Calculated properties

Mg6FeS6O2 in I4/mmm
functional: PET-OMat-S (machine-learned potential)
V/N: 16.9 Å3/atom

CuGaInTe$_{4}$ in P222, No. 16
functional: MACE-MPA-0 (machine-learned potential)
V/N: 32.1 Å3/atom